First-principles data

## Y2Th2Cr8Al5GeC6 (Amm2)
DFT-r2SCAN results
volume of the unit cell (Z = 2): 688.8 Å³
volume per atom: 14.35 Å³

## La₂CoIrN (lanthanum cobalt iridium nitride) (P4/mmm, #123)
DFT-r2SCAN results
volume of the unit cell: 97.00 Å³
number of atoms in the cell: 5
volume per atom: 19.40 Å³

## intermetallic Sr₃Ir₄Ga₄ (I4̄3m, #217)
DFT-r2SCAN results
volume of the unit cell: 465.7 Å³
number of formula units Z: 2

## ordered Cd₀.₅Zn₀.₅Se (R3m, #160)
vdW-DF-C09 results
volume of the unit cell (hexagonal axes, 12 atoms): 311.7 Å³

## Ag2SiS3 (P21/c)
DFT-PBEsol results
volume of the unit cell (24 atoms): 492.5 Å³
volume per atom: 20.52 Å³

## geikielite (MgTiO3) (R-3)
DFT-HSE06 results
volume of the unit cell (hexagonal axes, Z = 6): 305.4 Å³
volume per atom: 10.18 Å³

## Hg2In3GaSe8 (C2)
PET-OMat-S (machine-learned potential) results
volume of the unit cell (28 atoms): 837.4 Å³
volume per atom: 29.91 Å³

## NaInGeTe4 (I-4)
r²SCAN+rVV10 results
volume of the unit cell (14 atoms): 487.6 Å³

## TiGe (P4/mmm)
PET-MAD-S 1.6 (machine-learned potential) results
volume of the unit cell: 31.17 Å³
number of atoms in the cell: 2

## L12 TaCo₃ (Pm3̄m, #221)
DFT-PBE results
volume of the unit cell: 48.04 Å³
number of atoms in the cell: 4

## SrSc₂O₂ (strontium scandium oxide) (P4/mmm, #123)
DFT-r2SCAN results
volume of the unit cell: 333.3 Å³
number of formula units Z: 3

## intermetallic ScTaFe₄ (P6₃mc, #186)
DFT-PBE results
volume of the unit cell (12 atoms): 163.8 Å³

## SrSiOSe₂ (P2₁2₁2₁, #19)
SevenNet-0 (machine-learned potential) results
volume of the unit cell: 490.2 Å³
number of atoms in the cell: 20

## intermetallic W₂RuCu (P4/mmm, #123)
DFT-PBEsol results
volume of the unit cell (4 atoms): 56.12 Å³
volume per atom: 14.03 Å³

## gamma-Mg₂GeO₄
DFT-PBEsol results
volume of the unit cell: 565.7 Å³
number of formula units Z: 8

## KTe₃ (potassium telluride) (C2/m, #12)
DFT-PBEsol results
volume of the unit cell (16 atoms): 628.5 Å³
volume per atom: 39.28 Å³

## Ge₃TeSe₂ (P3m1, #156)
r²SCANh results
volume of the unit cell: 151.3 Å³
number of atoms in the cell: 6

## intermetallic PdNi (P6̄m2, #187)
EAM (force field) results
volume of the unit cell (Z = 1): 26.54 Å³

## Cu₂Mn₂AsSb (P4mm, #99)
DFT-PBEsol results
volume of the unit cell: 89.68 Å³
number of formula units Z: 1

## intermetallic Au₂NiAl (P4mm, #99)
DFT-r2SCAN results
volume of the unit cell (Z = 1): 58.84 Å³
volume per atom: 14.71 Å³

## ZrMoSi (zirconium molybdenum silicide) (Pnma, #62)
PET-OMat-S (machine-learned potential) results
volume of the unit cell: 203.6 Å³
number of formula units Z: 4

## intermetallic Nb₂W₂Mo (I4/mmm, #139)
SCAN results
volume of the unit cell: 164.0 Å³
number of formula units Z: 2

## KSrMnBr₆ (potassium strontium manganese bromide) (P3̄1c, #163)
r²SCAN+U+rVV10 results
volume of the unit cell: 613.4 Å³
number of atoms in the cell: 18

## MgHg₂O₃ (magnesium mercury oxide) (P1, #1)
r²SCAN+D3(BJ) results
volume of the unit cell (Z = 2): 167.4 Å³